DFT results

According to MACE-MPA-0 (machine-learned potential), MgZnO₂ in No. 31 has a conventional cell volume of 102.5 Å³ and a number of formula units Z of 2.

At the PET-OMat-S (machine-learned potential) level, LiIn₃ in No. 221 shows a cell volume V (4 atoms) of 95.88 Å³.

According to AM05, Nb₃S in No. 223 has a unit cell volume of 125.8 Å³ and a number of atoms in the cell of 8.

According to r²SCAN, Zr2As in I4/mmm has a volume of the unit cell (Z = 4) of 236.6 Å³ and a volume per atom of 19.72 Å³.